| compound | symmetry | system | theory | valence band maximum below the vacuum level [eV] |
|---|---|---|---|---|
| Sr5SeS4 | C2/m | (101) surface, ending in Sr5SeS4 over Sr5SeS4, from the bulk band edges | r2SCAN+rVV10 | 4.8 |
| ordered Cd$_{0.75}$Zn$_{0.25}$S$_{0.75}$Te$_{0.25}$(010) slab | #8 | t$_{film}$ = 4.1 Å | r2SCAN | 6.2 |
| RhNiF$_6$(0001) slab | #148 | terminated by 3 F, with Rh beneath, from the bulk band edges | r2SCAN | 9.1 |
| ordered Ga$_{0.75}$Al$_{0.25}$N(110) slab | #215 | Ga$_2$N$_2$-terminated, with GaAlN$_2$ beneath, from the bulk band edges | HSE06 | 6.7 |
| triclinic NbRbO$_3$(010) slab | - | terminated by half a plane of Rb, with O beneath, from the bulk band edges | r2SCAN | 3.9 |
| NbAlSrO$_5$(001) slab | #15 | terminated by half a plane of SrAlO, with O beneath, from the bulk band edges | HSE06 | 7.2 |
| CuYS$_2$(100) slab | #62 | t$_{film}$ = 6.6 Å | PBEsol | 5.5 |
| NbSr$_6$O$_8$(110) slab | #225 | terminated by half a plane of Sr, with 2 O beneath, from the bulk band edges | r2SCAN | 2.3 |